With r²SCAN, we obtain for MgZn₂TeO₆ in #15 a volume of the unit cell of 455.6 Å³ and a number of formula units Z of 4.
With r2SCAN+rVV10, we obtain for ZrSnSiO₆ in #74 a volume of the unit cell (72 atoms) of 805.0 Å³ and a volume per atom of 11.18 Å³.
With r²SCAN, we obtain for Lu₂Sc₂Si₂C in #139 a volume of the unit cell (14 atoms) of 276.1 Å³.
Calculations on TaW₂ in #139 with PET-OMAD-S (machine-learned potential) yield a volume of the unit cell (6 atoms) of 97.74 Å³.
Calculations on Rb₂MgSnSe₄ in #82 with r²SCAN yield a volume of the unit cell (16 atoms) of 536.2 Å³ and a volume per atom of 33.51 Å³.
Calculations on CuInGe2P4 in P212121 with r2SCAN+rVV10 yield a volume of the unit cell (Z = 4) of 654.7 Å³ and a volume per atom of 20.46 Å³.
Calculations on ordered FePt₂Se₀.₅S₁.₅ in #8 with r2SCAN+rVV10 yield a volume of the unit cell (20 atoms) of 298.0 Å³.
Calculations on ordered SrSe₀.₅Te₀.₅ in #129 with GGA-PBEsol yield a volume of the unit cell of 306.8 Å³ and a number of atoms in the cell of 8.
Calculations on C6H5IN2 in P-1 with r2SCAN+D3(BJ) yield a volume of the unit cell (28 atoms) of 370.7 Å³.
With r²SCAN, we obtain for Ta4WC4 in I4/m a volume of the unit cell of 213.3 Å³, a number of atoms in the cell of 18 and a volume per atom of 11.85 Å³.
With r²SCAN, we obtain for Pd₂NiTe₆ in #162 a volume of the unit cell of 221.3 Å³, a number of atoms in the cell of 9 and a volume per atom of 24.59 Å³.
Calculations on Ta2Si in I4/mcm with r²SCAN yield a volume of the unit cell (Z = 4) of 192.1 Å³.
Calculations on ZrTiC in #160 with DFT-LDA yield a volume of the unit cell (hexagonal axes) of 129.8 Å³ and a number of formula units Z of 3.
With GGA-PBEsol, we obtain for simple cubic Si a volume of the unit cell of 15.95 Å³ and a number of atoms in the cell of 1.
Calculations on Zr2Co in I4/mcm with mBEEF yield a volume of the unit cell (Z = 4) of 217.1 Å³.
Calculations on ZrGeO₄ in #141 with GGA-PBEsol yield a volume of the unit cell of 281.7 Å³ and a number of formula units Z of 4.
With GGA-PBEsol, we obtain for AlGaCO in #25 a volume of the unit cell (4 atoms) of 46.57 Å³ and a volume per atom of 11.64 Å³.
Calculations on Rb2TeO4 in I4/mmm with r2SCAN+rVV10 yield a volume of the unit cell of 221.8 Å³ and a number of atoms in the cell of 14.
With EAM (force field), we obtain for MoNiAl₄ in #139 a volume of the unit cell (Z = 2) of 239.0 Å³ and a volume per atom of 19.92 Å³.
With r²SCAN, we obtain for Ag3Au2In in P-3m1 a volume of the unit cell (Z = 1) of 108.8 Å³.
With GGA-PBEsol, we obtain for Cd2Mg4Se3S3 in P1 a volume of the unit cell of 298.4 Å³ and a number of formula units Z of 1.
With PET-OMat-S (machine-learned potential), we obtain for Co₃SeSn₂Te in #160 a volume of the unit cell (hexagonal axes, Z = 3) of 375.2 Å³ and a volume per atom of 17.87 Å³.
With r2SCAN+rVV10, we obtain for La₃Ga₂Se₇ in #4 a volume of the unit cell of 1256 Å³ and a number of atoms in the cell of 48.
With PET-MAD-S 1.6 (machine-learned potential), we obtain for PdAu in #12 a volume of the unit cell (Z = 4) of 130.4 Å³.